Simulation summary

- calcium lanthanum tantalum oxide (Ca2LaTaO6) in Pc: DFT (r2SCAN) self-trapping energy EST for electrons 0.62 eV, electron polaron level depth (E_CBM − ε_pol) 1.71 eV, Ta-site electron polaron level below the conduction band edge 1.71 eV